| formula | space group | method | result |
|---|---|---|---|
| Cu5Ga9Se16 | P-4m2 | the study of doping limits (r2SCAN, against HSE06's band edges) | E_pin(p-type) − E_VBM -0.01 eV; n-type doping limit (E_CBM − EF) 0.483 eV |
| Ba2La2O5 | Pnma | the study of doping limits (r2SCAN, against HSE06's band edges) | E_pin(p-type) − E_VBM 1.06 eV |